DFT results

LDA predicts that MgSnO2 (P4mm, no. 99) has a unit-cell volume (4 atoms) of 66.03 Å³. r²SCAN predicts that BeK4As2 (R-3m, no. 166) has a unit cell volume (hexagonal axes) of 721.3 Å³ and a number of formula units Z of 3. r²SCAN+rVV10 gives Ta3S (P4/nmm, no. 129) a conventional cell volume of 137.8 Å³ and a number of formula units Z of 2. PBEsol gives Hg2SeTe (R3m, no. 160) a unit cell volume (hexagonal axes) of 381.2 Å³, a number of formula units Z of 3 and a volume per atom of 31.77 Å³. r²SCAN gives Co2GeSi (P21) a unit cell volume of 90.00 Å³ and a number of atoms in the cell of 8. r²SCAN gives Ag3Zr6TiHf2 (Cmmm, no. 65) a volume of the conventional unit cell of 503.0 Å³, a number of formula units Z of 2 and a volume per atom of 20.96 Å³. PBEsol gives NiNbTa (P4/nmm, no. 129) a unit cell volume of 90.97 Å³, a number of formula units Z of 2 and a volume per atom of 15.16 Å³. r²SCAN gives Zn4Au2GeSi (P-6m2, no. 187) a volume of the conventional unit cell of 136.0 Å³ and a number of formula units Z of 1. LDA predicts that AgPdHf2 (Fm-3m, no. 225) has a unit cell volume (16 atoms) of 281.4 Å³ and a volume per atom of 17.59 Å³. r²SCAN gives MgIn2GeO6 (P-6m2) a conventional cell volume (Z = 1) of 118.1 Å³ and a volume per atom of 11.81 Å³. r²SCAN+rVV10 gives AmCuFrS3 (Cmcm, no. 63) a unit-cell volume of 639.4 Å³ and a number of formula units Z of 4. MS-PBEl predicts that Sc5SeTe4 (R-3m, no. 166) has a cell volume (hexagonal axes, 30 atoms) of 740.2 Å³ and a volume per atom of 24.67 Å³. r²SCAN+rVV10 predicts that La6PtAs2S3 (C2/m) has a unit cell volume of 650.9 Å³ and a number of formula units Z of 2. r²SCAN+rVV10 predicts that ScCuTl2Br6 (Fm-3m, no. 225) has a conventional cell volume (40 atoms) of 1141 Å³. HSE06 gives Mo4V2Ta3 (P-3m1, no. 164) a volume of the conventional unit cell (9 atoms) of 140.8 Å³. r²SCAN gives Al3CoMgLi (P3m1, no. 156) a unit-cell volume (6 atoms) of 85.08 Å³. SevenNet-l3i5 (machine-learned potential) predicts that TlMoOF2 (P4/mmm, no. 123) has a volume of the conventional unit cell (Z = 1) of 81.06 Å³. optPBE-vdW gives BiScCa2O6 (R-3, no. 148) a unit cell volume (hexagonal axes, 30 atoms) of 410.3 Å³ and a volume per atom of 13.68 Å³. PBEsol gives Pb2Sn2GeSTe4 (Imm2, no. 44) a unit-cell volume of 604.4 Å³ and a number of atoms in the cell of 20. SevenNet-0 (machine-learned potential) predicts that tialite (aluminum titanate) has a conventional cell volume of 334.9 Å³ and a number of atoms in the cell of 32. PET-OMAD-S (machine-learned potential) predicts that beta-brass (ZnCu) has a volume of the unit cell (Z = 1) of 24.62 Å³ and a volume per atom of 12.31 Å³. r²SCAN+U predicts that WFeBaKO5F (C2, no. 5) has a volume of the conventional unit cell of 271.2 Å³, a number of atoms in the cell of 20 and a volume per atom of 13.56 Å³. r²SCAN predicts that PdRe4Ta2Ti3 (P4/mmm, no. 123) has a conventional cell volume (Z = 1) of 156.0 Å³. SCAN gives PbCuRh2 (Fm-3m, no. 225) a conventional cell volume of 241.6 Å³ and a number of atoms in the cell of 16. PET-OMAD-S (machine-learned potential) predicts that Pd2Zr3Hf (P4mm, no. 99) has a cell volume V of 115.7 Å³, a number of formula units Z of 1 and a volume per atom of 19.29 Å³. LDA predicts that Cd2Li2PSb (R3m, no. 160) has a volume of the conventional unit cell (hexagonal axes) of 372.2 Å³, a number of atoms in the cell of 18 and a volume per atom of 20.68 Å³. r²SCAN gives Cu3Pt4Rh (I4/mmm, no. 139) a unit-cell volume (Z = 2) of 220.0 Å³. PBEsol gives CsSbTe2 (R3m, no. 160) a volume of the unit cell (hexagonal axes) of 458.7 Å³, a number of formula units Z of 3 and a volume per atom of 38.22 Å³. MACE-MPA-0 (machine-learned potential) gives BaFeRhP2 (I-4m2) a volume of the unit cell (Z = 2) of 192.9 Å³ and a volume per atom of 19.29 Å³. r²SCAN+rVV10 gives Rb5SrNbP4 (Cc) a unit cell volume of 1471 Å³, a number of formula units Z of 4 and a volume per atom of 33.43 Å³. MACE-MPA-0 (machine-learned potential) predicts that AlNi2Mo (P4/mmm, no. 123) has a volume of the conventional unit cell of 50.06 Å³ and a number of formula units Z of 1. rVV10 gives NbTaPdSe6 (Cm, no. 8) a unit cell volume (18 atoms) of 414.2 Å³.